Mg₂C₃(20-1) [#12], C termination above Mg, C and Mg, from the bulk band edges / HSE06 / CBM depth below vacuum 2.07 eV